Simulation summary

At the HSE06 + spin-orbit coupling level, free carriers (electrons) in Sr2CaO3 (P-3m1) shows a Seebeck coefficient S at room temperature and doping concentration 1e+18 cm⁻³ of -519 uV/K, a Seebeck coefficient S at room temperature and doping concentration 1e+19 cm⁻³ of -322 uV/K, a Seebeck coefficient S at room temperature and doping concentration 1e+20 cm⁻³ of -142 uV/K and a Seebeck coefficient S at room temperature and doping concentration 1e+21 cm⁻³ of -36 uV/K.
According to r2SCAN, La3Pt8Ge (R3m) has an absorptive part of the interband relative permittivity at 0.5 eV of 86, an absorptive part of the interband relative permittivity at 0.75 eV of 46, an absorptive part of the interband relative permittivity at 1 eV of 29, an absorptive part of the interband relative permittivity at 1.25 eV of 23, an absorptive part of the interband relative permittivity at 1.5 eV of 20 and an absorptive part of the interband relative permittivity at 2 eV of 23.
At the r2SCAN level, Sr3Zn3Bi (P63/m) shows an unscreened Drude plasma frequency ħω_p of 3.02 eV, a smallest eigenvalue of the unscreened plasma frequency tensor of 0.67 eV, an energy of the lowest plasmon mode of 10.74 eV, a plasmonic FOM (−Re ε/Im ε) at 633 nm of 0.15, a solar absorptance of an opaque sample of 45 % and a T_lum (film thickness 10 nm) of 32 %.
At the HSE06 level, PbAl2GeO6 (C2/c) shows a calculated direct band gap of 5.18 eV, a calculated band gap including spin-orbit coupling of 4.68 eV and a calculated direct gap Eg,dir with spin-orbit coupling included of 4.71 eV.
According to PBEsol, Cu on the Rh site (CuRh) in ScRh2CoC (P4/mmm) (1 in every 12 substituted) has an average DOS within approximately ±0.4 eV of the Fermi level of 0.449 states/eV per atom.
According to r2SCAN, Al2CO (P-4m2) (at 600 kelvin) has an a-axis lattice thermal conductivity of 25 W m⁻¹ K⁻¹, a lattice thermal conductivity κl in the b direction of 25 W m⁻¹ K⁻¹ and a c-axis phonon thermal conductivity kph of 16 W m⁻¹ K⁻¹.
According to HSE06, TbDyO2(CN2) (P3m1) (remark: 4f levels left out) has a calculated E_gap of 5.17 eV.
At the r²SCAN shifted to the HSE06 gap level, NbTeO5 (P1) shows a refractive index at 589 nm for light polarized at 38° to a of 2.23, a RI at 589 nm (19° from the c axis) of 2.36 and a real part of the refractive index at 589 nm with the electric field 33° off the b axis of 2.47.
At the r²SCAN shifted to the HSE06 gap level, Rb2AuF6 (C2/m) shows a RI at 589 nm (13° from the c axis) of 1.65, a refractive index nb at 589 nm of 1.69 and a refractive index at 589 nm for light polarized at 13° to a of 1.81.
At the r²SCAN+rVV10 with HSE06 band edges level, cubic ZrO2 (111)/rhombohedral KYS2 (0001) shows a valence band offset (ZrO2 relative to KYS2) of -4.36 eV and a conduction band offset (ZrO2 relative to KYS2) of -2.62 eV.
At the r2SCAN level, Pd3Ge (Pnma) shows a density of states at the Fermi level of 0.19 per eV per atom.
At the HSE06 level, CaMgSi2 (Pnma) shows a calculated E_gap of 0.00 eV.